DFT results

Within r²SCAN, MoV3N4 (P-6m2) is found to have a crystallographic density Dx of 7.115 g cm⁻³, a mean nearest-neighbour distance of 2.079 Å, a cell parameter a of 5.538 Å, a c of 2.678 Å and a mean bond length between the V site and its 6 nearest neighbours of 2.075 Å.

Al3PAs2 (Pmm2) was studied in r²SCAN, where its crystallographic density Dx equals 3.282 g cm⁻³, its mean nearest-neighbour distance equals 2.412 Å, its cell parameter a equals 3.967 Å, its b-axis length equals 11.91 Å, its c equals 5.606 Å and its mean bond length between the Al site and its 4 nearest neighbours equals 2.430 Å.

Within r2SCAN+D4, r-BN (R3m) is found to have a crystallographic density Dx of 2.32 g cm⁻³ and an energy relative to competing phases of -1227 meV per atom. In experiments on it, the density is 2.25 g/cm³ (rhombohedral).

Within r²SCAN, Nb12HfO29 (I-4m2) is found to have a crystallographic density Dx of 5.20 g cm⁻³, an energy relative to competing phases of 67 meV per atom, a crystal binding energy relative to isolated atoms of 6.80 eV per atom and a density of states at the Fermi level of 0.31 per eV per atom.

CrMo3C3 (Pca2_1) was studied in r²SCAN, where its crystallographic density Dx equals 8.35 g cm⁻³, its energy relative to competing phases equals 91 meV per atom, its crystal binding energy relative to isolated atoms equals 6.22 eV per atom and its density of states at the Fermi level equals 0.42 per eV per atom.

Within HSE06, Al7AsSb6 (I-4m2) is found to have a crystallographic density Dx of 4.156 g cm⁻³, a mean nearest-neighbour distance of 2.633 Å, a cell parameter a of 4.315 Å, a c of 42.68 Å and a mean bond length between the As site and its 4 nearest neighbours of 2.534 Å.

Within r²SCAN, L12 AgPt3 is found to have a crystallographic density Dx of 18.42 g cm⁻³, a crystal binding energy relative to isolated atoms of 4.97 eV per atom and a density of states at the Fermi level of 0.81 per eV per atom.

In3Fe3Mn2 (Immm) was studied in r²SCAN, where its crystallographic density Dx equals 7.97 g cm⁻³, its energy relative to competing phases equals 179 meV per atom, its crystal binding energy relative to isolated atoms equals 3.31 eV per atom and its density of states at the Fermi level equals 0.41 per eV per atom.

V2B2O5 (P-1) was studied in r2SCAN+U, where its crystallographic density Dx equals 3.72 g cm⁻³.

Ga2Si2O7 (C2/m) was studied in PBEsol, where its crystallographic density Dx equals 4.459 g cm⁻³, its mean nearest-neighbour distance equals 1.689 Å, its cell parameter a equals 6.145 Å, its b-axis length equals 8.181 Å, its c equals 4.684 Å and its cell angle beta (conventional cell) equals 103.4 degrees.

Within r²SCAN, Pb2RaP2 (P-3m1) is found to have a crystallographic density Dx of 7.191 g cm⁻³, a mean nearest-neighbour distance of 2.877 Å, a cell parameter a of 5.173 Å, a c of 6.998 Å and a mean bond length between the Pb site and its 4 nearest neighbours of 2.959 Å.

Hg3Be2SSe4 (I-4m2) was studied in PBEsol, where its crystallographic density Dx equals 7.014 g cm⁻³, its mean nearest-neighbour distance equals 2.435 Å, its cell parameter a equals 3.920 Å, its c equals 29.81 Å and its mean bond length between the Hg site and its 4 nearest neighbours equals 2.628 Å.